Simulation summary

We ran r2SCAN meta-GGA on LaHg₂Si₂ (I4/mmm, no. 139) and found that its volume of the conventional unit cell is 228.5 Å³, its number of formula units Z is 2 and its volume per atom is 22.85 Å³.
When La₂Co₃Ge₃Si₂ (Ibam, no. 72) is calculated with GGA-PBE, the cell volume V (40 atoms) is 681.6 Å³.
We ran r²SCAN+rVV10 on RbAgHfTe₃ (P2₁/m, no. 11) and found that its unit cell volume is 381.2 Å³ and its number of formula units Z is 2.
We ran r2SCAN meta-GGA on Co₂PdPt₉ (P4/mmm, no. 123) and found that its unit cell volume (12 atoms) is 176.5 Å³ and its volume per atom is 14.71 Å³.
We ran SevenNet-0 (machine-learned potential) on Ba₂ZnAsSb (P2₁/m, no. 11) and found that its volume of the conventional unit cell (10 atoms) is 363.6 Å³.
We ran PBEsol+U on Sr₂TiZrO₆ (P4/mcc, no. 124) and found that its unit cell volume is 258.5 Å³, its number of formula units Z is 2 and its volume per atom is 12.93 Å³.
We ran r²SCAN+rVV10 on SrCaNi (P2₁/m, no. 11) and found that its conventional cell volume (Z = 2) is 191.9 Å³ and its volume per atom is 31.98 Å³.
When hexagonal Nb₅Ge₃ is calculated with r2SCAN meta-GGA, the volume of the unit cell (16 atoms) is 270.7 Å³.
When MgTa₂O₆ (magnesium ditantalate) (P4₂/mnm, no. 136) is calculated with GGA-PBE, the conventional cell volume (18 atoms) is 210.8 Å³.
We ran r²SCAN+rVV10 on V₁₁Mn (Immm, no. 71) and found that its cell volume V (Z = 2) is 308.6 Å³.
We ran GGA-PBEsol on Lu₂CoTiO₆ (Fm-3m, no. 225) and found that its cell volume (Z = 4) is 421.8 Å³.
We ran r2SCAN meta-GGA on covellite CuS (P63/mmc) and found that its unit-cell volume (12 atoms) is 201.2 Å³.